First-principles data

At the DFT-HSE06 level, rhombohedral Na2SnGeBr6 (R3) shows a calculated band gap of 3.1 eV. According to MACE-MPA-0 (machine-learned potential), tetragonal Ir2Ni2GeSi (P4mm) (remark: without LO-TO splitting) has a highest zone-center phonon frequency of 375 cm⁻¹.